Simulation summary

Compound	Space group	Functional	Calculated minimum direct band gap [eV]	Calculated band-gap energy (incl. SOC) [eV]	Calculated minimum direct band gap with spin-orbit coupling [eV]
monoclinic RaIn2F8	C2/m, monoclinic	HSE06	5.87	5.86	5.86